DFT results

Crystal & Symmetry & Functional & Result \\
\hline
potassium manganese vanadium oxide (KMnVO$_{4}$) & #147 & r2SCAN+U & energy above the convex hull of competing phases -14 meV/atom \\
ScGeH & #63 & r²SCAN & energy above the convex hull of competing phases 35 meV/atom; electronic DOS g(E$_{F}$) 0.23 per eV per atom \\
P2TeO7 & Cc & r²SCAN & energy above the convex hull of competing phases 11 meV/atom \\
thallium barium protactinium oxide (TlBa$_{2}$PaO$_{6}$) & #12 & r²SCAN & energy above the convex hull of competing phases -38 meV/atom \\